Formula  Space group  Case  Method  Remark  Result  experimental value
Zr₄BiAsP₂  P-6m2, hexagonal  -  r2SCAN  metallic, and in good metals electrons carry most of the heat  bulk over shear modulus 1.66; longitudinal sound speed 5.59 km/s; transverse sound speed 3.23 km/s; mean sound speed 3.59 km/s; Debye temperature 389 K; minimum lattice thermal conductivity 0.89 W/(m K)  -
BaLaAgS3  Pnma  -  r2SCAN+rVV10  -  elastic constant (C11) 77.0 GPa; elastic constant (C12) 27.3 GPa; elastic constant (C13) 33.0 GPa; elastic constant (C22) 110 GPa; elastic constant (C23) 37.0 GPa; elastic constant (C33) 68.4 GPa  -
Pb₂MgUO₆  P2₁/c, monoclinic  -  r2SCAN  -  field gradient Vzz (U) -21.1 ×10²¹ V/m²; field gradient's asymmetry (U) 0.07  -
CaSe  P63/mmc  -  HSE06  -  calculated band gap 3.18 eV  CaSe (NaCl type, Fm-3m): band gap 3.85 eV (single crystal, 2 K, indirect, X conduction band to Gamma valence band)
scandium polonide  P6₃/mmc, hexagonal  (11-20)-oriented surface  PBEsol  -  surface energy 0.70 J/m²  -
RbTl(SO₄)₂  R32, rhombohedral  positive charge carriers (holes)  r2SCAN + SOC  -  Seebeck coefficient at 300 K (doping 1e+18 per cm³) 692 μV/K; Seebeck coefficient at 300 K (doping 1e+19 per cm³) 494 μV/K; Seebeck coefficient at 300 K (doping 1e+20 per cm³) 301 μV/K; Seebeck coefficient at 300 K (doping 1e+21 per cm³) 130 μV/K  -
V₇Si  I4/mmm, tetragonal  -  r2SCAN  -  superconducting temperature at other mu star (0.10) 24 K; superconducting temperature at other mu star (0.16) 18 K  -
Te₂Se  P6₃mc, hexagonal  Sb substitutional on Se (Sb_Se)  r2SCAN+rVV10 with HSE06 band edges  further charges may be stable  transition level above valence band (+1/-1) 0.19 eV; transition level below conduction band (+1/-1) 0.61 eV  -
Sr₃RuO₆  C2/m, monoclinic  -  r2SCAN  -  formation energy -2.36 eV per atom  -
RbZn₂InBr₆  C2/c, monoclinic  -  r2SCAN+rVV10  -  quadrupole coupling size (Zn) 9.70 MHz; highest NQR line (Zn) 2.76 MHz; field gradient Vzz (In) -4.96 ×10²¹ V/m²; field gradient's asymmetry (In) 0.56; quadrupole coupling size (In) 92.6 MHz; highest NQR line (In) 15.0 MHz  -
CsLiPbF₆  P312, trigonal  -  r2SCAN + SOC  -  valence spin splitting 2 meV; conduction spin splitting 0.00 meV  -
TiCrMo  Imma, orthorhombic  -  OFR2  -  volume 14.8 Å³ per atom  -
Ca₂In₃Sn₃  Pmmm, orthorhombic  -  r2SCAN  -  states at Fermi level with spin-orbit coupling 0.47 per eV per atom  -
Y₂Te₂Se  Ibam, orthorhombic  -  HSE06  -  calculated band gap 0.39 eV  -
Ti₅Mn₄Al  P4/mmm, tetragonal  -  r2SCAN  -  Curie temperature 632 K; mean field temperature 1050 K; Curie Weiss temperature 1030 K  -
La₃Rh₂AgIn₃  P-62m, hexagonal  -  r2SCAN  metallic, and in good metals electrons carry most of the heat  bulk over shear modulus 2.86; longitudinal sound speed 3.79 km/s; transverse sound speed 1.85 km/s; mean sound speed 2.08 km/s; Debye temperature 215 K; minimum lattice thermal conductivity 0.50 W/(m K)  -